DFT results

[vdW-DF-C09] Cu₂AgCd₃Mg₂ (space group C222): average volume per atom = 17 A^3/atom
[r²SCAN] Zn₂Pd₄Sr₃ (space group C2/m): abs. cross section per particle volume (small sphere in water, 400–700 nm) = 25 μm²/μm³, abs. cross section per particle volume (small sphere in water, 700–1350 nm) = 7.8 μm²/μm³
[r²SCAN] dimolybdenum phosphide (Mo₂P) (space group P6̄2m), (101̄0) surface plane: specific surface energy = 1.7 J/m2
[GGA-PBEsol] t-zirconium oxide: elastic stiffness coefficient c44 = 34.26 GPa, Hill-averaged Poisson ratio = 0.322, longitudinal sound speed in the polycrystalline material = 6.906 km/s, polycrystalline transverse sound velocity = 3.538 km/s, Debye characteristic temperature from elastic data = 528.9 K; vs measured: Poisson's ratio = 0.31 (tetragonal, TZP ceramic); ZrO2 (phase not stated): longitudinal speed of sound = 7020 m/s (ceramic, sample density 5.70 g/cm3), transverse speed of sound = 3.66 km/s (ceramic, sample density 5.70 g/cm3)
[r2SCAN+rVV10] amorphous Nb₂O₅–La₂O₃–Al₂O₃ (50 mol% Nb₂O₅, 27 mol% La₂O₃, 23 mol% Al₂O₃) (remark: a learned potential made the glass): specific mass = 4.90 g/cm^3
[r²SCAN] In₉Ni₂Ba (space group P6/mmm): abs. cross section per particle volume (small sphere in water, 400–700 nm) = 12 μm²/μm³, abs. cross section per particle volume (small sphere in water, 700–1350 nm) = 3.0 μm²/μm³
[r²SCAN] cubic TaSrO₃, Brᵢ: volume change on inserting one Br atom = 15.2 Å3, Δμ_tot of the cell upon incorporation of a single Br atom = 0.00 μB
[r²SCAN] Pb2HgNpO6 (space group R3): ΔH_f = -1.8 eV atom⁻¹
[r²SCAN] Rh₂MnSc (space group Fm3̄m): abs. cross section per particle volume (small sphere in water, 400–700 nm) = 15 μm²/μm³, abs. cross section per particle volume (small sphere in water, 700–1350 nm) = 4.0 μm²/μm³
[r2SCAN+U] CrCo₃La₄O₁₂ (space group P1̄): per-atom electron population of the occupied La(5d) states = 1.1, barycentre of the filled part of the La 5d band referenced to the valence band edge E_v = -3.48 eV, per-atom electron population of the occupied La(4f) states = 0.2, barycentre of the filled part of the La 4f band referenced to the valence band edge E_v = -2.52 eV, per-atom electron population of the occupied Co(3d) states = 7.1, barycentre of the filled part of the Co 3d band referenced to the valence band edge E_v = -3.38 eV
[r²SCAN] ScAg₂YS₄ (space group P2/m): Y-site V_zz = 2.88 ×10²¹ V/m², η_Q(Y) = 0.27, Sc-site V_zz = 1.04 ×10²¹ V/m², η_Q(Sc) = 0.76, abs(C_Q) for Sc = 5.53 MHz, highest Sc NQR frequency = 1.11 MHz
[r²SCAN] MoCa₃O₆ (space group P2₁/c), at 300 K: phonon frequency below which 50% of the heat is carried for a grain size of 100 nm = 81 cm-1, phonon frequency below which 90% of the heat is carried for a grain size of 100 nm = 317 cm-1
[r²SCAN] ScRuIrSi2 (space group I-4m2): mean Bader charge on scandium atoms = 1.69 e, mean Bader charge on ruthenium atoms = -1.10 e, mean Bader charge on iridium atoms = -2.01 e, mean Bader charge on silicon atoms = 0.71 e
[r²SCAN] Mn₃Ti₂Si (space group P6₃/mmc): incompressibility = 107 GPa
[r²SCAN] CoNiP (space group Pnma): ΔH_f = -0.4 eV atom⁻¹
[r²SCAN] CrSi2-type Al₂W: bandwidth of hyperbolic dispersion = 0.00 eV, average interband contribution to Im(ε) in the 800–2500 nm range = 35
[r²SCAN] RbKO₄ (space group C2/m): theoretical VBM–CBM gap = 0.1 eV
[r2SCAN+rVV10 with HSE06 band edges] P-3m1 CaZn2P2(0001) on P63/mmc WSe2(0001): barrier height for holes going from CaZn₂P₂ to WSe₂ = 0.657 eV, barrier height for electrons going from WSe₂ to CaZn₂P₂ = 0.738 eV
[r²SCAN] KScW2O8 (space group C2/c): per-atom electron population of the occupied O(2p) states = 4.9, barycentre of the filled part of the O 2p band referenced to the valence band edge E_v = -2.22 eV
[r²SCAN] Hf2Cu2Ga3 (space group Cmcm): volumetric mass density = 10.31 g/cm^3, formation energy with respect to competing phases = 21 meV atom⁻¹, energy of cohesion = 4.56 eV atom⁻¹, total density of states (TDOS) at E_F = 0.22 per eV per atom
[r²SCAN] rubidium tetracyanoborate (RbBC₄N₄) (space group I4₁/a): electron effective mass in the ab plane = 12 m_e
[HSE] Ga₇InAs₈ (space group F4̄3m), As_Ga, site 24g at 0.0 0.25 0.25 (remark: further charges may be stable): E(2+/+) - E_VBM = 0.40 eV, E_CBM - E(2+/+) = 0.65 eV, E(+/0) - E_VBM = 0.74 eV, donor ionization energy (+/0) = 0.31 eV
[r2SCAN with HSE06 band edges] CaMg3SiN4 (space group I41/a), Al on Si's site, in the growth that favours it most (remark: further charges may be stable): defect formation energy ΔH_D,q (q = +1, E_F = E_V) = 1.82 eV, defect formation energy ΔH_D,q (q = 0, E_F = E_V) = 1.47 eV, defect formation energy ΔH_D,q (q = -1, E_F = E_V) = 2.27 eV
[HSE] Cs₂HI (space group R3̄m): theoretical smallest direct band-gap energy E_g,dir = 4.03 eV, theoretical E_gap with SO coupling = 3.95 eV, theoretical spin-orbit-corrected direct band-gap energy = 3.99 eV
[r2SCAN with HSE06 band edges] AlIrFeTi (space group F4̄3m), Hᵢ, in the growth that favours it most: defect formation energy ΔH_D,q (q = +1, E_F = E_V) = 0.99 eV, defect formation energy ΔH_D,q (q = 0, E_F = E_V) = 2.61 eV
[r2SCAN+DMFT at 600 K with a fixed double counting, paramagnetic] CoPd (space group P4/mmm), double counting: fixed, bands: r2scan, kelvin: 600: theoretical paramagnetic-phase band gap from dynamical mean-field theory = 0.0 eV, largest dynamically screened local magnetic moment along a single axis in the paramagnetic phase (DMFT) = 1.60 μB; vs measured: Pd0.5Co0.5 (alloy): band gap = 0 eV (metallic, no gap)
[r2SCAN + spin-orbit coupling] CsAgHfCl6 (space group P-31c): E_g (r2SCAN+SOC) = 3.21 eV
[HSE06 + spin-orbit coupling] junction between Cd₀.₉₃₇₅Mg₀.₀₆₂₅Se₀.₁₈₇₅Te₀.₈₁₂₅ and HgₓCd₁₋ₓTe (x = 0.0625), coherently strained to (001)-oriented CdTe: barrier height for electrons going from Cd₀.₉₃₇₅Mg₀.₀₆₂₅Se₀.₁₈₇₅Te₀.₈₁₂₅ to Hg₀.₀₆₂₅Cd₀.₉₃₇₅Te = 0.027 eV, barrier height for holes going from Cd₀.₉₃₇₅Mg₀.₀₆₂₅Se₀.₁₈₇₅Te₀.₈₁₂₅ to Hg₀.₀₆₂₅Cd₀.₉₃₇₅Te = -0.114 eV, theoretical bandgap of Cd₀.₉₃₇₅Mg₀.₀₆₂₅Se₀.₁₈₇₅Te₀.₈₁₂₅ = 1.221 eV, theoretical bandgap of Hg₀.₀₆₂₅Cd₀.₉₃₇₅Te = 1.134 eV
[r2SCAN, quasi-harmonic to first order] fcc iridium: α_V/3 at 300 K (r2SCAN) = 6.41 10⁻⁶/K, r²SCAN mean coefficient of linear thermal expansion (CLTE) between 300 and 1000 K = 6.7 10⁻⁶/K, average Grüneisen parameter at 300 K (r2SCAN) = 2.51, thermal pressure coefficient αK_T at 300 K calculated with r²SCAN = 7.18 MPa/K; vs measured: linear thermal expansion coefficient = 6.5 10⁻⁶/K (fcc, 293 to 373 K), Grüneisen parameter = 1.97
[r²SCAN] HgCdMg₃SeTe₄ (space group Cm): average volume per atom = 33 A^3/atom
[r2SCAN+rVV10] BeO(112̄0) grown on RbHoSe₂(101̄4): W_sep = 0.376 J/m2, closest atomic contact across the interface = 2.55 Å, dipole potential step across the interface = 0.376 eV
[r²SCAN] Pd₃Co electrode on a-ZrO₂ (remark: a learned potential made the glass; this method failed a lab check: effective work function on HfO₂): metal gate effective work function = 4.804 eV